First-principles data

Q: What does vdW-DF3-opt1 give for Pt (I4/mmm)?
A: The density of states N(E) averaged over approximately E_F ± 0.2 eV is 1.131 states/eV per atom and the mean carrier speed at the Fermi energy is 6.516 10⁵ m/s.